Computed values

Crystal; Space group; Functional; Remark; Result
Pt2CrTiO6; Cmmm; r2SCAN+U; -; "largest atom-resolved magnetic moment 2.13 μB; saturation magnetic polarisation Js 0.21 T; abs(P(EF)) 89 %; magnetic energy difference ΔE = E_other − EFM (lowest-energy other order) 11 meV per magnetic atom"
Ta3Fe2Si; C2; DFT (r2SCAN); the magnetic order is undecided; "largest atom-resolved magnetic moment 2.26 μB; saturation magnetic polarisation Js 0.18 T; abs(P(EF)) 1 %; magnetic energy difference ΔE = E_other − EFM (lowest-energy other order) -5 meV per magnetic atom"
SrCa2Mg; Cmcm; DFT (r2SCAN); -; "largest atom-resolved magnetic moment 0.12 μB; saturation magnetic polarisation Js 0.01 T; abs(P(EF)) 10 %"
Sr2CoRh; P2/m; DFT (r2SCAN); -; "largest atom-resolved magnetic moment 1.92 μB; saturation magnetic polarisation Js 0.00 T; abs(P(EF)) 0.00 %; magnetic energy difference ΔE = E_other − EFM (lowest-energy other order) -25 meV per magnetic atom"
Lu2CuMnO5; P-6m2; r2SCAN+U; -; "largest atom-resolved magnetic moment 3.26 μB; saturation magnetic polarisation Js 0.00 T; magnetic energy difference ΔE = E_other − EFM (lowest-energy other order) -15 meV per magnetic atom"
Ca3V10O25; P1; r2SCAN+U; the magnetic order is undecided; "largest atom-resolved magnetic moment 0.69 μB; saturation magnetic polarisation Js 0.15 T; magnetic energy difference ΔE = E_other − EFM (lowest-energy other order) 0.0 meV per magnetic atom"
Cr2ZnGe; F-43m; DFT (r2SCAN); -; "largest atom-resolved magnetic moment 3.31 μB; saturation magnetic polarisation Js 0.04 T; abs(P(EF)) 29 %; magnetic energy difference ΔE = E_other − EFM (lowest-energy other order) -576 meV per magnetic atom"
CoIr; P-6m2; DFT (r2SCAN); -; "largest atom-resolved magnetic moment 2.16 μB; saturation magnetic polarisation Js 1.17 T; abs(P(EF)) 42.6 %; magnetic energy difference ΔE = E_other − EFM (lowest-energy other order) 47 meV per magnetic atom"